Task: estimate the MACE-MPA-0 (machine-learned potential) result for NiMo (R-3m).
Answer: unit cell volume (hexagonal axes) 80.50 Å³ and number of atoms in the cell 6